## rocksalt MgS (Fm-3m, No. 225)
DFT (LDA) results
unit cell volume: 138.0 Å³
number of atoms in the cell: 8

## ThCe2K3S6 (C2/m, No. 12)
r2SCAN+rVV10 results
unit cell volume (Z = 2): 661.9 Å³
volume per atom: 27.58 Å³

## RbKSc2S4 (P-6m2)
DFT (PBEsol) results
unit cell volume (8 atoms): 182.8 Å³
volume per atom: 22.84 Å³

## PdScAs (F-43m, No. 216)
DFT (r2SCAN) results
unit cell volume: 227.4 Å³
number of atoms in the cell: 12
volume per atom: 18.95 Å³

## NaMgN (Ama2, No. 40)
PET-MAD-S 1.6 (machine-learned potential) results
unit cell volume (Z = 4): 205.5 Å³

## Sn2GeSeTe2 (P3m1, No. 156)
DFT (r2SCAN) results
unit cell volume (6 atoms): 178.3 Å³

## 4H-ZnS
hybrid DFT (HSE06) results
unit cell volume (8 atoms): 159.8 Å³

## 3R-CaSi2 (R-3m, No. 166)
DFT (r2SCAN) results
unit cell volume (hexagonal axes): 202.0 Å³
number of atoms in the cell: 9